First-principles data

N12 run on Fe7Co in No. 139 finished: unit cell volume = 175.8 Å³, number of formula units Z = 2